First-principles data

Calculations on BaRhPdSi2 (space group I-4m2) with DFT (r2SCAN) yield an electrons per atom (filled shells, Ba 5p) of 6.0, a band centre from the Fermi level (filled shells, Ba 5p) of -13.89 eV, an electrons per atom (filled shells, Rh 4d) of 8.4, a band centre from the Fermi level (filled shells, Rh 4d) of -3.31 eV, an electrons per atom (filled shells, Pd 4d) of 9.2 and a band centre from the Fermi level (filled shells, Pd 4d) of -4.46 eV.
With DFT (r2SCAN), we obtain for CuSe (space group P63mc) an interband ε2 (0.5 eV) of 20, an interband ε2 (0.75 eV) of 21, an interband ε2 (1 eV) of 15, an interband ε2 (1.25 eV) of 13, an interband ε2 (1.5 eV) of 7.3 and an interband ε2 (2 eV) of 0.99.
Calculations on LaAuAl4Ge2 (space group R-3m) with DFT (r2SCAN) yield a mean Bader basin volume (La) of 23.4 Å³, a mean Bader basin volume (Au) of 39.4 Å³, a mean Bader basin volume (Al) of 8.6 Å³ and a mean Bader basin volume (Ge) of 34.7 Å³.
With DFT (r2SCAN), we obtain for ScZrMnNi3 (space group R3m, no. 160) a bulk modulus of 142 GPa.
Calculations on Zr hopping between interstitial positions in corundum Al2O3 (q = +4) with DFT (r2SCAN) (remark: 2 of the search's elastic bands or relaxations gave no result, which could hide a lower path; this method missed its lab check) yield a migration barrier (in all three dimensions) of 4.26 eV.
With DFT (r2SCAN), we obtain for Mn2VGe (space group Fm-3m, no. 225) a shear modulus of 46 GPa and a Young's modulus of 122 GPa.
Calculations on Pd5AuP (space group P4/mmm, no. 123) with DFT (PBEsol) yield an elastic constant C33 of 279.1 GPa, an elastic constant C44 of 50.85 GPa, a Poisson's ratio (Hill average) of 0.367, a longitudinal speed of sound in a polycrystal of 4.733 km/s, a transverse speed of sound in a polycrystal of 2.170 km/s and an elastic Debye temperature of 295.5 K.
With HSE06 + spin-orbit coupling, we obtain for electrons in the conduction band of BaZn(CO3)2 (space group R-3, no. 148) a Seebeck coefficient at 900 K (doping 1e+18 per cm³) of -611 μV/K, a Seebeck coefficient at 900 K (doping 1e+19 per cm³) of -414 μV/K, a Seebeck coefficient at 900 K (doping 1e+20 per cm³) of -223 μV/K and a Seebeck coefficient at 900 K (doping 1e+21 per cm³) of -76 μV/K.
Calculations on AuInSn (space group P-1, no. 2) with DFT (r2SCAN) yield a unscreened plasma energy of free electrons of 5.96 eV, a least unscreened plasma energy over polarisations of 4.96 eV, a lowest plasmon of 12.38 eV, a plasmonic quality −ε1/ε2 at 633 nm of 0.59, a sunlight absorbed by an opaque piece of 27 % and a daylight through a 10 nm film of 14 %.
With DFT (r2SCAN), we obtain for Sr2Zn3InGa4 (space group P-4m2, no. 115) a shear modulus of 37.4 GPa, a Young's modulus of 92.1 GPa, a Poisson ratio of 0.23, a density of 6.03 g/cm³, a hydrostatic bulk modulus of 57.1 GPa and a universal anisotropy index of 0.23.
With DFT (r2SCAN), we obtain for Mg4InGa2 (space group P1, no. 1) a plasma frequency of 4.60 eV, a rms Fermi velocity of 7.10 ×10⁵ m/s, a resistivity times mean free path of 17.9 ×10⁻¹⁶ Ω m², a lowest plasma frequency of 3.56 eV, a highest plasma frequency of 5.83 eV and a resistivity times mean free path along best axis of 12.1 ×10⁻¹⁶ Ω m².
With hybrid DFT (HSE06), we obtain for a nearest-neighbor V_As–Te_As pair in CuAu-type In0.5Ga0.5As (atomically ordered alloy) a binding energy (positive if they attract) (Te_As(+1) + v_As(+1) → Te_As–v_As(+2)) of -0.01 eV and a binding energy (positive if they attract) (Te_As(+1) + v_As(+1) + 2 e⁻ → Te_As–v_As(0)) of 0.06 eV.
With hybrid DFT (HSE06), we obtain for Cs8VAs14O3F (space group P1, no. 1) a calculated band gap of 2.09 eV.
Calculations on Y3CuO6 (space group P-1, no. 2) with r²SCAN+U yield a magnetic moment of 0.00 μB per atom.
Calculations on Li_Zn in ZnAlPSe (space group R3m, no. 160) with the study of a defect (r²SCAN, against HSE06's band edges, with one trapped carrier's self-interaction removed) yield a defect's formation energy in mid-gap, under the growth that favours it of 0.47 eV.
With hybrid DFT (HSE06), we obtain for GaBF4 (space group I-42m, no. 121) a calculated band gap of 6.05 eV.